DFT results

| compound | symmetry | theory | result |
|---|---|---|---|
| tetragonal BaHfSb2 | I4/mmm | DFT-PBE | unit cell volume 528.0 Å³; number of formula units Z 4 |
| tetragonal GaPaO4 | I4_1/a | DFT-HSE06 | conventional cell volume (24 atoms) 283.4 Å³ |
| tetragonal NbWRu6Si4 | I4/mmm | HISS | cell volume V (24 atoms) 309.9 Å³ |
| trigonal SiGe | P3m1 | PET-OMAD-S (machine-learned potential) | unit-cell volume 127.5 Å³; number of formula units Z 3 |
| orthorhombic Mn2Ni5Si | Pbam | DFT-r2SCAN | unit cell volume 181.1 Å³; number of atoms in the cell 16 |
| tetragonal NaAlGe | P4/nmm | LAK | volume of the conventional unit cell 127.0 Å³; number of atoms in the cell 6; volume per atom 21.16 Å³ |
| RbAg2IBr6 | P1 | r²SCAN+rVV10 | unit cell volume 334.4 Å³; number of atoms in the cell 10; volume per atom 33.44 Å³ |
| monoclinic VMoGe4 | C2/m | DFT-PBEsol | cell volume (Z = 2) 174.7 Å³ |
| rhombohedral Sc2Bi3Sb3S12 | R3 | DFT-r2SCAN | unit cell volume (hexagonal axes) 1587 Å³; number of atoms in the cell 60 |
| tetragonal Ca2FePt7P3 | I-4m2 | DFT-r2SCAN | unit cell volume 433.2 Å³; number of formula units Z 2 |
| rhombohedral Sb2SSeTe | R3m | PBE+D3(BJ) | conventional cell volume (hexagonal axes) 403.9 Å³; number of atoms in the cell 15 |
| tetragonal LaTaAs | P4/nmm | SCAN | unit cell volume 135.5 Å³; number of atoms in the cell 6 |